Calculated properties

- CaCu3Cr2Sb2O12 (Pn-3): r2SCAN+U net magnetization 0.15 Bohr magnetons per atom
- YBiFe2O6 (R3): r2SCAN+U volume per atom 12.0 Å3/atom
- Mg2GeSe4 (Pnma), N on Se's site, site 4c at 0.07 0.25 0.75: r2SCAN with HSE06 band edges (remark: further charges may be stable) ZPL of the conduction-band-to-defect transition (initial charge state 0) 1.81 eV, reorganization energy for electron capture by the q = 0 defect 0.68 eV, avg. phonon energy (e⁻ capture at q = 0) 22 meV, Huang–Rhys factor (lower bound) for electron capture in the 0 charge state 30.3, classical barrier for nonradiative electron capture in the 0 charge state 0.47 eV, peak photon energy emitted if electron capture by the 0 charge state is radiative 1.13 eV
- WO3 (P6): r2SCAN calculated Eg (direct) 2.68 eV; vs experiment: WO3 (P21/c): smallest direct gap = 3.5 eV (direct optical gap, photoelectrochemical)
- Pt6CuGa2 (P4_2/mnm): r2SCAN Pt 5d PDOS at EF (states/eV/Pt atom) 0.68, Cu 3d PDOS at EF (states/eV/Cu atom) 0.26, Ga 4s PDOS at EF (states/eV/Ga atom) 0.067, Ga 4p PDOS at EF (states/eV/Ga atom) 0.24
- Sc2Se3 (C2/m): HSE06 with spin–orbit coupling Seebeck coefficient along the maximum-conductivity direction at zero doping and T = 600 K -188 uV/K, Seebeck coefficient along the maximum-conductivity direction at zero doping and T = 900 K -147 uV/K, S (undoped, second-best conducting axis, 600 K) -122 uV/K, S (undoped, second-best conducting axis, 900 K) -71 uV/K, undoped Seebeck coefficient along the third-best conducting direction at 900 K -20 uV/K
- BaSn6Te8 (P-3): r2SCAN+rVV10 first-neighbor distance r(Sn–Te) 2.96 angstrom, first-neighbor distance r(Ba–Te) 3.56 angstrom
- IrPdSi2 (Pmn2_1): PBEsol lowest optical-branch frequency at the BZ center (negative for an imaginary mode) 94.80 cm^-1, electron-phonon coupling constant λ 0.488, electronic mean free path ℓ at room temperature 4.803 nm
- SrPdZn2Al (Imm2): r2SCAN volume-specific absorption cross-section σ_abs/V of a small sphere in H₂O (400–700 nm) 26 μm²/μm³, volume-specific absorption cross-section σ_abs/V of a small sphere in H₂O (700–1350 nm) 3.2 μm²/μm³
- Tl3V5O14 (P31m), holes: r2SCAN with spin–orbit coupling Seebeck coefficient S at T = 900 K and doping concentration 1e+18 cm⁻³ 774 uV/K, Seebeck coefficient S at T = 900 K and doping concentration 1e+19 cm⁻³ 575 uV/K, Seebeck coefficient S at T = 900 K and doping concentration 1e+20 cm⁻³ 376 uV/K, Seebeck coefficient S at T = 900 K and doping concentration 1e+21 cm⁻³ 175 uV/K
- LiScAs2O7 (C2): r2SCAN ΔE_hull 0.0 meV per atom, cohesive energy Ec 4.97 eV atom⁻¹, crystallographic density Dx 3.80 g/cm^3
- tetragonal Ba2YTaO6, Ti_Ta: r2SCAN with HSE06 band edges full width at half maximum of the emission band at room temperature for electron capture at charge 0 0.69 eV
- TcO3 (Pnma): HSE06 largest atomic magnetic moment 0.33 μB, magnetization 0.00 T
- KVP2O7 (P21/c): r2SCAN+U ΔHf -2.61 eV atom⁻¹
- BaCuB2O5 (C2): r2SCAN+rVV10 calculated Eg (direct) 1.80 eV
- TaCrPt6 (P-6m2): HISS net magnetization 0.47 Bohr magnetons per atom
- Mg2Mn3O8 (C2/m), at 300 K: r2SCAN+U frequency below which phonons contribute 50% of κL in 100 nm grains 125 cm^-1, frequency below which phonons contribute 90% of κL in 100 nm grains 267 cm^-1
- Pt5Au3 (Cmmm): r2SCAN (remark: metallic, and in good metals electrons carry most of the heat) bulk/shear modulus ratio 5.25, longitudinal sound velocity 3.70 km/s, sound velocity vT (shear mode) 1.44 km/s, Debye-averaged speed of sound 1.63 km/s, T_Debye 193 K, minimum lattice contribution to the thermal conductivity 0.58 W/m·K
- NiAgZn4 (C2/m): r2SCAN real relative permittivity (n² − k²) at 633 nm -4.6, dielectric loss factor ε″ at 633 nm wavelength 17
- NaAgCu2Se2 (P-3m1): r2SCAN colour parameter L* 60, a* 1, CIE 1976 b* coordinate -7, C*ab 7
- Cs3RbNp2Se6 (C2/m): r2SCAN+rVV10 net magnetization 0.00 Bohr magnetons per atom
- MgHg2 (I4/mmm): r2SCAN bulk modulus B 50 GPa
- PdHg (P213): r2SCAN real relative permittivity (n² − k²) at 633 nm -6.4, dielectric loss factor ε″ at 633 nm wavelength 11
- Mg6PdGa3 (P2_1/m): r2SCAN D(EF) 0.27 per eV per atom
- Zr2V2C3 (C2/m): r2SCAN resistivity–mean free path product along the worst axis 18.5 ×10⁻¹⁶ Ω m²
- VGe2 (I4/mcm): r2SCAN plasma frequency ωp 3.53 eV, Fermi velocity vF (rms) 3.80 ×10⁵ m/s, ρ0 × λ 18.3 ×10⁻¹⁶ Ω m², ħω_p,min 3.39 eV, maximum plasma frequency 3.59 eV, ρ × λ (best axis) 18.2 ×10⁻¹⁶ Ω m²
- Nb3Mn7FeIn (P3m1): r2SCAN mean net atomic charge of Nb from Bader analysis 0.72 e, mean net atomic charge of Mn from Bader analysis -0.21 e, mean net atomic charge of Fe from Bader analysis -0.61 e, mean net atomic charge of In from Bader analysis -0.12 e
- ZnMnTeO6 (P-31c): r2SCAN+U O NQCC (absolute value) 7.15 MHz, highest-frequency O NQR line 2.05 MHz
- PdBe12 (I4/mmm): r2SCAN D(EF) 0.13 per eV per atom
- Na3OCl(110) grown on cubic HfO2(110): r2SCAN+rVV10 ideal work of separation 1.86 J/m^2, minimum atom–atom distance between film and substrate 2.07 angstrom, interface dipole barrier -3.92 eV
- Ba2Ag5Zn5 (Amm2): r2SCAN unscreened Drude plasma frequency ħω_p 3.47 eV, lowest principal unscreened plasma frequency 3.08 eV, position of the lowest plasmon resonance 8.73 eV, negative of the ratio of the real to the imaginary part of the permittivity at 633 nm 0.88, αs (opaque sample) 31 %, visible transmittance T_vis at a film thickness of 10 nm 32 %
- Hf6Al2N (Fm-3m): r2SCAN (remark: without LO-TO splitting) highest Γ-point phonon frequency 500 cm^-1